double perovskite Dy2NiMnO6
functional: r2SCAN+U
nearest-neighbour bond length d(Mn–O): 1.90 Å
nearest-neighbour bond length d(Ni–O): 2.02 Å
nearest-neighbour bond length d(Dy–O): 2.23 Å

nickel copper arsenide (NiCuAs) (space group P4/nmm)
functional: r²SCAN
nearest-neighbour bond length d(Cu–As): 2.41 Å
nearest-neighbour bond length d(Ni–As): 2.41 Å

Cs2Ge2Se5 (space group C2/c)
functional: r2SCAN+rVV10
nearest-neighbour bond length d(Ge–Se): 2.26 Å
nearest-neighbour bond length d(Cs–Se): 3.50 Å

zirconium tin oxide (ZrSnO4) (space group I-4m2)
functional: r²SCAN
nearest-neighbour bond length d(Sn–O): 2.05 Å
nearest-neighbour bond length d(Zr–O): 2.07 Å